Calculated properties

DFT (r2SCAN) run on SrRu2O6 in P6_3/mcm, no. 193 finished: bulk elastic modulus = 105 GPa
r2SCAN+U run on Ca2FeO4 in Pbam finished: crystal density = 3.97 g/cm³
r2SCAN with spin–orbit coupling run on InVCl4 in C2/c, no. 15 finished: orbital moment μ_L of V for b-axis magnetisation = -0.038 μ_B
LDA (VWN) run on Ca3Mg4Y2, thin (0001)-oriented layer, ~10 Å thick, indexed on the ordered crystal's axes, outermost Ca replaced by Ba finished: calculated energy gap = 0.00 eV
r2SCAN+rVV10 with HSE06 band edges run on ZnC6H2O4N2·2H2O in P-1, no. 2, V_{C} defect, chemical potentials from equilibrium with the compound's decomposition products, position 2i, (x, y, z) = (0.09, 0.88, 0.38) finished: formation energy (E_F = E_g/2) = 0.12 eV
hybrid DFT (HSE06) run on SrLa3MgAlO8 in Amm2, no. 38 finished: calculated energy gap = 4.17 eV
r2SCAN+rVV10 shifted to the HSE06 gap run on Rb3Bi2UTe6 in C2/m, no. 12 finished: calculated absorption onset energy minus bandgap = 0.23 eV, direct absorption coefficient at 589 nm = 4.9 per μm, η_max of an ideal 0.5 μm thick solar cell (direct transitions only) = 24.0 %
DFT (r2SCAN) run on ordered In0.5Ga0.5P0.25As0.75 in R3m, no. 160 finished: min. optical phonon freq. at Γ (imag. as negative) = 40.07 1/cm, κ_l,avg (300 K) = 17.33 W/(m K), phonon thermal conductivity κ_ph in the plane normal to c at room temperature = 18.16 W/(m K), isotopically pure lattice thermal conductivity κ_pure at room temperature, averaged over x, y and z = 17.46 W/(m K)
r2SCAN+rVV10 run on KNdGeS4 in P21 finished: averaged K self-IFC = 25 N/m, averaged Nd self-IFC = 126 N/m, averaged Ge self-IFC = 284 N/m, averaged S self-IFC = 125 N/m
DFT (r2SCAN) run on Y2HfRh2 in P4/mbm, no. 127 finished: R(450 nm) = 56 %, R(550 nm) = 52 %, R(633 nm) = 50 %, R(650 nm) = 51 %
DFT (r2SCAN) run on barium metatantalate in P-31m, no. 162, at T = 600 K finished: lattice thermal conductivity (κ_l) along [100] = 2.1 W/(m K), κ_L,b = 2.1 W/(m K), κ_L along c = 1.0 W/(m K)
SevenNet-l3i5 (machine-learned potential) run on BaPrAlO4 in I4mm, no. 107 (remark: doubtful: it relaxed to a cell whose proportions differ from the given one's by over 8%) finished: ΔE_f = -3.01 eV/atom
DFT (r2SCAN) run on BaMg2Rh in Cmcm, no. 63 finished: electron occupation of the 5p subshell per barium atom = 6.0, centre of gravity of the occupied Ba 5p states with respect to the Fermi energy = -13.83 eV, electron occupation of the 4d subshell per rhodium atom = 9.1, centre of gravity of the occupied Rh 4d states with respect to the Fermi energy = -1.82 eV
r2SCAN+SOC run on niobium monosulfide in P-3m1, no. 164, Bi_{Nb} defect, on 1 of 18 sublattice sites finished: density of states within about 0.4 eV of the Fermi energy = 0.583 states/eV per atom
DFT (r2SCAN) run on VSnSb in Fmmm, no. 69 finished: V spin moment magnitude (with SOC) = 1.95 μ_B
hybrid DFT (HSE06) run on Cu2In in Cmcm, no. 63, +1.5% biaxial strain parallel to (001), zero out-of-plane strain finished: min. optical phonon freq. at Γ (imag. as negative) = 64.44 1/cm